First-principles data

formula; symmetry; functional; mean net atomic charge of Rb from Bader analysis [e]; mean net atomic charge of Au from Bader analysis [e]; mean net atomic charge of Br from Bader analysis [e]
orthorhombic Rb2AuBr; Cmcm, no. 63; r2SCAN+rVV10; 0.80; -0.76; -0.83